First-principles data

Within DFT (r2SCAN), the barium hafnium selenide BaHfSe3 (space group P21/c) is found to have a bulk modulus of 32 GPa. SrThP2S8 (space group P42/mbc) was studied in r2SCAN+rVV10 shifted to the HSE06 gap, where its refractive index at long wavelengths equals 2.27, its electronic permittivity equals 5.17, its refractive index at 589 nm equals 2.37, its birefringence at long wavelengths equals 0.048, its birefringence at 589 nm equals 0.060 and its Abbe number equals 18. Within HSE06 + SOC, n-type conduction in Na-Hg-Pb compound Na2HgPb (space group F-43m) is found to have a Seebeck coefficient at 300 K (doping 1e+18 per cm³) of -24 μV/K, a Seebeck coefficient at 300 K (doping 1e+19 per cm³) of -24 μV/K, a Seebeck coefficient at 300 K (doping 1e+20 per cm³) of -26 μV/K and a Seebeck coefficient at 300 K (doping 1e+21 per cm³) of -32 μV/K. Within DFT (r2SCAN), the strontium calcium gold phosphide SrCaAuP (space group F-43m) is found to have a bulk modulus of 54 GPa. Within r2SCAN+U, the lithium protactinium plutonium chloride Li2PaPuCl8 (space group P-1) is found to have a volume of 29 Å³/atom. Within DFT (r2SCAN), HfPt on amorphous ZrO2 (remark: a learned potential made the glass) is found to have a work function of the parted electrode of 3.72 eV and a unrelaxed work of separation of 4.07 J/m². Within PBEsol+DMFT, the vanadium tungsten germanide VWGe4 (space group C2/m) is found to have a largest lasting moment of a d shell in the paramagnet of 0.260 μB, a largest instantaneous moment of a d shell of 1.877 μB and a mass enhancement of the quasiparticles of 1.185. Within r2SCAN+rVV10, the barium platinum sulfide Ba3PtS2 (space group Immm) (T = 300 K) is found to have a lattice thermal conductivity within one 100 nm grain (a) of 2.3 W/(m K), a lattice thermal conductivity within one 100 nm grain (b) of 2.8 W/(m K) and a lattice thermal conductivity within one 100 nm grain (c) of 1.8 W/(m K). the mercury zinc sulfide HgZn3S4 (space group Cm) was studied in hybrid DFT (HSE06) (remark: without LO-TO splitting), where its highest zone-center phonon frequency equals 328 cm-1. TbTe(100) (Fm-3m) on a HfS2(0001) (P-3m1) substrate was studied in r2SCAN+rVV10 (remark: this method failed a lab check: work of separation), where its work of separation equals 1.09 J/m². the yttrium manganese indium selenide YMnInSe3 (space group P21/m) was studied in r2SCAN+rVV10, where its mean phonon frequency (Y) equals 139 cm-1, its mean phonon frequency (Mn) equals 169 cm-1, its mean phonon frequency (In) equals 50 cm-1 and its mean phonon frequency (Se) equals 130 cm-1. Within DFT (r2SCAN), the barium ruthenium rhodium germanide BaRuRhGe2 (space group I-4m2) is found to have an interband ε2 (0.5 eV) of 9.8, an interband ε2 (0.75 eV) of 9.9, an interband ε2 (1 eV) of 13, an interband ε2 (1.25 eV) of 19, an interband ε2 (1.5 eV) of 21 and an interband ε2 (2 eV) of 14. Within DFT-PBEsol, Al4PN2Sb (space group P-4m2) is found to have a density of states within about 0.2 eV of the Fermi level of 0.226 states/eV per atom, a shear modulus (Hill average) of 38.98 GPa, a Young's modulus (Hill average) of 104.5 GPa, an elastic constant C11 of 158.7 GPa, an elastic constant C12 of 91.03 GPa and an elastic constant C13 of 87.63 GPa. C32H20Co2N2O8 (space group C2/m) was studied in r2SCAN+rVV10, where its exfoliation energy equals 12.9 meV/Å², its exfoliation energy equals 13 meV/atom, its layer ionisation energy equals 4.32 eV and its layer electron affinity equals 2.73 eV. the Zr-Pt-Zn compound ZrPtZn2 (space group Cmcm) was studied in DFT (r2SCAN), where its states at the Fermi level per eV per atom of its element (Zr 4d) equals 1.36, its states at the Fermi level per eV per atom of its element (Pt 5d) equals 0.24 and its states at the Fermi level per eV per atom of its element (Zn 3d) equals 0.016. N-type conduction in HfTi2Ni3PdAs4 (space group Pm) was studied in HSE06 + SOC, where its highest power factor over relaxation time (300 K) equals 3.6 ×10¹⁰ W/(m K² s), its highest power factor over relaxation time (600 K) equals 9.8 ×10¹⁰ W/(m K² s) and its highest power factor over relaxation time (900 K) equals 9.8 ×10¹⁰ W/(m K² s). Within r2SCAN+rVV10, Cu3Al(001) (Pmmn) on a Cu(111) (Fm-3m) substrate, lattice match 2 is found to have a work of separation of 3.34 J/m², a shortest distance across of 2.43 Å and a contact potential of -0.138 eV. Within DFT (r2SCAN), Hf2CP (space group R-3m) is found to have a mean interband ε2 from 800 to 2500 nm of 7.3. Within hybrid DFT (HSE06), Zn2Si2BiAs3 (space group C2) is found to have a calculated least direct gap of 1.08 eV, a density of 5.46 g/cm³ and an energy above competing phases of 83 meV/atom. Within hybrid DFT (HSE06), a V_Te-V_Te pair in zincblende ZnTe (remark: v_Te–v_Te can rearrange into a lower defect) is found to have a transition level above valence band (+4/+2) of 0.16 eV, a transition level below conduction band (+4/+2) of 2.08 eV, a transition level above valence band (+2/0) of 1.06 eV and a transition level below conduction band (+2/0) of 1.18 eV. Within r2SCAN + SOC, n-type conduction in Au3SbS3 (space group R3c) is found to have a highest power factor over relaxation time (300 K) of 13 ×10¹⁰ W/(m K² s), a highest power factor over relaxation time (600 K) of 29 ×10¹⁰ W/(m K² s) and a highest power factor over relaxation time (900 K) of 40 ×10¹⁰ W/(m K² s). Cu2MnAlSe4 (space group I-4) (at 300 K) was studied in DFT (r2SCAN), where its cubic forces at classical thermal displacements percent of harmonic equals 23, its four phonon percent of heat carrying phonons scattering equals 17 and its tunnelling percent of conductivity equals 1. Within r2SCAN + SOC, the calcium yttrium gallium oxide CaYGa3O7 (space group Cmm2) is found to have a valence spin splitting of 0.00 meV and a conduction spin splitting of 0.00 meV. the rhodium niobium germanide Rh2NbGe (space group I4/mmm) was studied in DFT (r2SCAN), where its electrons per atom (filled shells, Rh 4d) equals 8.3, its band centre from the Fermi level (filled shells, Rh 4d) equals -3.17 eV, its electrons per atom (filled shells, Nb 4d) equals 4.1, its band centre from the Fermi level (filled shells, Nb 4d) equals -3.41 eV, its electrons per atom (filled shells, Ge 4s) equals 1.3 and its band centre from the Fermi level (filled shells, Ge 4s) equals -10.03 eV.